DFT results

| compound | space group | method | remark | result |
|---|---|---|---|---|
| monoclinic Sc₄GeAsS₂ | P2/m, monoclinic | r2SCAN | - | C44 75.8 GPa; C55 75.2 GPa; C66 60.8 GPa; C15 -13.7 GPa; C25 14.4 GPa; C35 0.3 GPa |
| trigonal Cd₂Mg₂STe₃ | P3m1, trigonal | PBEsol | doubtful | ⟨ε_∞⟩ 6.633; direction-averaged n(0) 2.575 |